Q: What does HSE06 give for a pair made of Al at the Ga position and C at the N position in wurtzite gallium nitride?
A: The pair binding energy for (Al(Ga)-C(N)) (q = 0) formed from Al(Ga) (q = 0) + C(N) (q = 0) (energy released on pairing) is -0.21 eV and the pair binding energy for (Al(Ga)-C(N)) (q = -1) formed from Al(Ga) (q = 0) + C(N) (q = -1) (energy released on pairing) is -0.25 eV.

Task: estimate the HSE06 result for Li on Zn's site next to interstitial F in InGaZnO4 (space group P2/m) (an ordered alloy) (remark: Li_Zn–F_i(0) can rearrange into a lower defect; Li_Zn–F_i can rearrange into a lower defect; F_i can rearrange into a lower defect).
Answer: pair binding energy for (Li(Zn)-Fᵢ) (q = 0) formed from Li(Zn) (q = 0) + Fᵢ (q = 0) (energy released on pairing) 0.64 eV

Q: What does r2SCAN give for a pair made of Se on a lattice site and F at an interstitial site in diamond cubic silicon (space group Fd3̄m, cubic)?
A: The pair binding energy for (Se(Si)-Fᵢ) (q = +1) formed from Se(Si) (q = 0) + Fᵢ (q = +1) (energy released on pairing) is 1.36 eV and the pair binding energy for (Se(Si)-Fᵢ) (q = 0) formed from Se(Si) (q = +1) + Fᵢ (q = -1) (energy released on pairing) is 1.14 eV.

Task: estimate the r2SCAN result for a pair made of P on a lattice site and Sb on a lattice site in germanium-I.
Answer: pair binding energy for (P(Ge)-Sb(Ge)) (q = +2) formed from P(Ge) (q = +1) + Sb(Ge) (q = +1) (energy released on pairing) -0.41 eV

Q: What does HSE06 give for a pair made of Ta at the Sn position and a vacancy on the Sn sublattice in tetragonal rutile tin dioxide (remark: Ta_Sn–v_Sn(+2) can rearrange into a lower defect; the host may rearrange around Ta_Sn–v_Sn(+2); a lower state of Ta_Sn–v_Sn(+2) may be missing; Ta_Sn–v_Sn can rearrange into a lower defect; v_Sn(0) can rearrange into a lower defect; the host may rearrange around v_Sn(0); v_Sn can rearrange into a lower defect)?
A: The pair binding energy for (Ta(Sn)-V(Sn)) (q = +2) formed from Ta(Sn) (q = +1) + V(Sn) (q = 0) + h⁺ (energy released on pairing) is 2.79 eV.

Q: What does HSE06 give for a pair made of Al at the Hf position and Li at an interstitial site in monoclinic hafnia (space group P2₁/c, monoclinic) (remark: the host may rearrange around Al_Hf(+1))?
A: The pair binding energy for Fermi level at the host's own trapped hole's level (energy released on pairing) is 0.58 eV.

Task: estimate the PBE0 result for a pair made of Al at the Si position and a Si-on-Hf antisite defect in zircon-type hafnium silicate (remark: Al_Si–Si_Hf(+1) can rearrange into a lower defect; Al_Si–Si_Hf can rearrange into a lower defect; the host may rearrange around Al_Si–Si_Hf(+1)).
Answer: pair binding energy for (Al(Si)-Si(Hf)) (q = +1) formed from Al(Si) (q = 0) + Si(Hf) (q = +1) (energy released on pairing) 0.96 eV

Task: estimate the HSE06 result for a pair made of Zn at the In position and a vacancy on the In sublattice in zinc-blende indium phosphide (space group F4̄3m, cubic) (remark: Zn_In–v_In(0) can rearrange into a lower defect; the host may rearrange around Zn_In–v_In(0); Zn_In–v_In can rearrange into a lower defect; v_In can rearrange into a lower defect).
Answer: pair binding energy for Fermi energy at mid-gap (energy released on pairing) 1.27 eV